DFT results

trigonal Si3N4(10-10) grown on cubic NiSi2(110), which rearranged by r²SCAN+rVV10 (remark: this method missed its lab check) -> out-of-plane static εr of the film 7.84
tetragonal HfO2(001) (distorted by relaxation) grown on orthorhombic NiSi(001) by r²SCAN+rVV10 (remark: this method missed its lab check) -> out-of-plane static εr of the film 18.5